Within MACE-MPA-0 (a learned potential that was trained on PBE), at its own relaxed structure and not DFT's, L12 CrPt3 is found to have a cell volume V (Z = 1) of 60.32 Å³ and a volume per atom of 15.08 Å³.
Within r²SCAN+rVV10, BaMn2Bi2 (I4/mmm, #139) is found to have a cell volume (Z = 2) of 293.1 Å³.
Mn2OF2 (P1, #1) was studied in r²SCAN+U, where its volume of the conventional unit cell equals 512.8 Å³, its number of atoms in the cell equals 40 and its volume per atom equals 12.82 Å³.
PbF3 (R-3, #148) was studied in PBE, where its unit-cell volume (hexagonal axes, 24 atoms) equals 540.2 Å³ and its volume per atom equals 22.51 Å³.
Within PBEsol, In2SbAl2P5 (I-4m2) is found to have a conventional cell volume of 484.2 Å³, a number of formula units Z of 2 and a volume per atom of 24.21 Å³.
C6H11N2O4P (P-1) was studied in r²SCAN+rVV10, where its volume of the conventional unit cell equals 427.2 Å³, its number of formula units Z equals 2 and its volume per atom equals 8.900 Å³.
Within PBE, α-Ti (P6_3/mmc, #194) is found to have a volume of the conventional unit cell (2 atoms) of 34.73 Å³.
YGaTe3 (Cmc2_1, #36) was studied in r²SCAN+D3(BJ), where its cell volume V equals 680.3 Å³ and its number of formula units Z equals 4.
Nb2Os (P-3m1) was studied in r2SCAN, where its unit-cell volume (6 atoms) equals 98.89 Å³.
Within PBEsol, Mo3Ru6Co (P3m1, #156) is found to have a unit cell volume of 137.1 Å³, a number of atoms in the cell of 10 and a volume per atom of 13.71 Å³.
Within rev-vdW-DF2, AcInTe2 (I4_1/amd, #141) is found to have a volume of the conventional unit cell of 610.6 Å³ and a number of atoms in the cell of 16.
KSnH (Ama2, #40) was studied in LDA, where its volume of the unit cell equals 299.2 Å³ and its number of atoms in the cell equals 12.